DFT (r2SCAN) predicts that V3GeCN (space group P-3m1) has an E above hull of 74 meV atom⁻¹, a cohesive energy E_c of 5.78 eV/atom, an electronic DOS g(E_F) of 0.59 per eV per atom, a band-structure Sommerfeld coefficient γ_band of 8.40 mJ/(mol K²) and a mass density of 6.37 g/cm³.